Calculated properties

Formula & Symmetry & Functional & Remark & Result \\
\hline
tetragonal Ti$_{8}$Ta & No. 139 & MACE-MPA-0 (machine-learned potential) & doubtful: it relaxed to a cell whose proportions differ from the given one's by over 8% & unit-cell volume 312.0 Å³; number of formula units Z 2 \\
tetragonal In$_{2}$GaAs$_{3}$ & No. 119 & r2SCAN & - & unit-cell volume 318.1 Å³; number of atoms in the cell 12 \\
Rh2ZrS5 & C2/m & r2SCAN+rVV10 & - & conventional cell volume 1197 Å³; number of formula units Z 8; volume per atom 18.70 Å³ \\
triclinic K$_{3}$SrB$_{5}$O$_{10}$ & No. 2 & r2SCAN+rVV10 & - & cell volume V (Z = 2) 504.3 Å³ \\
AgHgCdSiS4 & I-4 & PBEsol & - & unit cell volume 370.4 Å³; number of formula units Z 2 \\
orthorhombic Nb$_{3}$W$_{2}$Mo$_{2}$ & No. 69 & HSE06 & - & unit-cell volume (Z = 4) 459.7 Å³; volume per atom 16.42 Å³ \\
CsNa2BiBr6 & R3 & r2SCAN+D3(BJ)-ATM & - & unit-cell volume (hexagonal axes) 1037 Å³; number of atoms in the cell 30 \\
hexagonal La$_{2}$Pd$_{2}$SnAs & No. 187 & PBEsol & - & volume of the unit cell (6 atoms) 140.4 Å³ \\
tetragonal La$_{2}$MoFeGe$_{2}$ & No. 115 & PBE & - & cell volume V 131.8 Å³; number of atoms in the cell 6 \\
triclinic TiSnF$_{6}$ & No. 1 & r2SCAN & - & volume of the unit cell (Z = 2) 234.7 Å³ \\
VNi47Ge16 & I4/mmm & r2SCAN & - & volume of the conventional unit cell (Z = 2) 1420 Å³; volume per atom 11.09 Å³ \\
rhombohedral K$_{2}$PbHgBr$_{6}$ & No. 146 & r2SCAN+rVV10 & - & unit cell volume (hexagonal axes, Z = 3) 1041 Å³ \\
P4Br3Cl11 & R3 & r2SCAN+D4 & - & cell volume V (hexagonal axes) 1639 Å³; number of formula units Z 3 \\
monoclinic Gd$_{4}$TiO$_{4}$Se$_{4}$ & No. 12 & PBE & - & cell volume 519.5 Å³; number of formula units Z 2; volume per atom 19.98 Å³ \\
tetragonal Ba$_{2}$InVO$_{6}$ & No. 123 & r2SCAN & - & conventional cell volume 136.4 Å³; number of formula units Z 1 \\
CaZn2CdO4 & Pm & SevenNet-0 (machine-learned potential) & - & cell volume V 115.5 Å³; number of formula units Z 1 \\